DFT results

tetragonal Bi1 C1 Sc2 Y1 in No. 123 was studied in r²SCAN, where its unscreened Drude plasma energy equals 4.22 eV, its smallest principal value of unscreened ħω_p equals 4.16 eV, its lowest plasmon frequency equals 15.03 eV, its αs (opaque sample) equals 53 %, its daylight transmittance of a 10 nm film equals 48 % and its spectral width of the indefinite-permittivity range equals 0.00 eV.

Within r²SCAN, orthorhombic La2 P1 Pd8 in No. 38 is found to have an unscreened Drude plasma energy of 2.94 eV, a smallest principal value of unscreened ħω_p of 2.14 eV, a negative of the ratio of the real to the imaginary part of the permittivity at 633 nm of 0.07, an αs (opaque sample) of 42 %, a daylight transmittance of a 10 nm film of 21 % and a spectral width of the indefinite-permittivity range of 0.00 eV.

tetragonal Sc1 Ti2 Zn3 in No. 123 was studied in r²SCAN, where its unscreened Drude plasma energy equals 2.69 eV, its lowest plasmon frequency equals 14.37 eV, its αs (opaque sample) equals 46 %, its daylight transmittance of a 10 nm film equals 25 % and its ⟨ε2^inter⟩ (800–2500 nm) equals 28.

Within r²SCAN, monoclinic Al8 Ir1 Pd2 in No. 12 is found to have an unscreened Drude plasma energy of 4.57 eV, a smallest principal value of unscreened ħω_p of 3.84 eV, a lowest plasmon frequency of 17.49 eV, a negative of the ratio of the real to the imaginary part of the permittivity at 633 nm of 0.03, an αs (opaque sample) of 40 % and a daylight transmittance of a 10 nm film of 22 %.

orthorhombic Al3 Cu2 Zr2 in No. 63 was studied in r²SCAN, where its unscreened Drude plasma energy equals 2.99 eV, its smallest principal value of unscreened ħω_p equals 2.70 eV, its lowest plasmon frequency equals 15.35 eV, its negative of the ratio of the real to the imaginary part of the permittivity at 633 nm equals 0.14, its αs (opaque sample) equals 44 % and its daylight transmittance of a 10 nm film equals 29 %.

Zr2Cu2P3 in C2/m was studied in r²SCAN, where its unscreened Drude plasma energy equals 2.43 eV, its smallest principal value of unscreened ħω_p equals 2.20 eV, its lowest plasmon frequency equals 19.05 eV, its αs (opaque sample) equals 50 %, its daylight transmittance of a 10 nm film equals 27 % and its spectral width of the indefinite-permittivity range equals 0.00 eV.

orthorhombic Al1 Ni1 Sc1 in No. 62 was studied in r²SCAN, where its unscreened Drude plasma energy equals 3.58 eV, its smallest principal value of unscreened ħω_p equals 2.82 eV, its lowest plasmon frequency equals 15.13 eV, its negative of the ratio of the real to the imaginary part of the permittivity at 633 nm equals 0.02, its αs (opaque sample) equals 40 % and its daylight transmittance of a 10 nm film equals 21 %.

orthorhombic Ni1 Te1 Y2 in No. 63 was studied in r²SCAN, where its unscreened Drude plasma energy equals 2.38 eV, its smallest principal value of unscreened ħω_p equals 1.06 eV, its lowest plasmon frequency equals 14.63 eV, its αs (opaque sample) equals 58 %, its daylight transmittance of a 10 nm film equals 38 % and its spectral width of the indefinite-permittivity range equals 0.00 eV.

Within r²SCAN, orthorhombic Ni1 Sc3 in No. 71 is found to have an unscreened Drude plasma energy of 4.05 eV, a smallest principal value of unscreened ħω_p of 3.78 eV, a lowest plasmon frequency of 13.33 eV, a negative of the ratio of the real to the imaginary part of the permittivity at 633 nm of 0.08, an αs (opaque sample) of 45 % and a daylight transmittance of a 10 nm film of 33 %.

TmPdSn in P-62m was studied in r²SCAN, where its unscreened Drude plasma energy equals 3.31 eV, its smallest principal value of unscreened ħω_p equals 2.73 eV, its lowest plasmon frequency equals 14.31 eV, its negative of the ratio of the real to the imaginary part of the permittivity at 633 nm equals 0.15, its αs (opaque sample) equals 46 % and its daylight transmittance of a 10 nm film equals 29 %.

Within r²SCAN, orthorhombic Zn1 Zr1 in No. 62 is found to have an unscreened Drude plasma energy of 2.63 eV, a smallest principal value of unscreened ħω_p of 2.46 eV, a lowest plasmon frequency of 14.99 eV, an αs (opaque sample) of 44 %, a daylight transmittance of a 10 nm film of 23 % and a spectral width of the indefinite-permittivity range of 0.00 eV.

ScMg2 in P6/mmm was studied in r²SCAN, where its unscreened Drude plasma energy equals 4.54 eV, its smallest principal value of unscreened ħω_p equals 4.21 eV, its lowest plasmon frequency equals 3.03 eV, its photon-energy span of the clear window above the plasmon equals 0.00 eV, its negative of the ratio of the real to the imaginary part of the permittivity at 633 nm equals 0.78 and its αs (opaque sample) equals 35 %.

tetragonal B2 In1 Rh5 Y2 in No. 127 was studied in r²SCAN, where its unscreened Drude plasma energy equals 3.04 eV, its smallest principal value of unscreened ħω_p equals 2.53 eV, its lowest plasmon frequency equals 12.79 eV, its αs (opaque sample) equals 47 %, its daylight transmittance of a 10 nm film equals 26 % and its spectral width of the indefinite-permittivity range equals 0.00 eV.

Within r²SCAN, tetragonal Ga1 Hf2 Ni2 in No. 127 is found to have an unscreened Drude plasma energy of 3.94 eV, a smallest principal value of unscreened ħω_p of 2.57 eV, a lowest plasmon frequency of 16.81 eV, an αs (opaque sample) of 42 %, a daylight transmittance of a 10 nm film of 23 % and a spectral width of the indefinite-permittivity range of 0.00 eV.

Within r²SCAN, NiCuZn4 in C2/m is found to have an unscreened Drude plasma energy of 7.28 eV, a smallest principal value of unscreened ħω_p of 6.57 eV, a lowest plasmon frequency of 13.08 eV, a negative of the ratio of the real to the imaginary part of the permittivity at 633 nm of 0.49, an αs (opaque sample) of 29 % and a daylight transmittance of a 10 nm film of 30 %.

orthorhombic Ge4 La1 Rh2 Y1 in No. 71 was studied in r²SCAN, where its unscreened Drude plasma energy equals 2.98 eV, its smallest principal value of unscreened ħω_p equals 1.72 eV, its lowest plasmon frequency equals 15.49 eV, its αs (opaque sample) equals 49 %, its daylight transmittance of a 10 nm film equals 28 % and its spectral width of the indefinite-permittivity range equals 0.00 eV.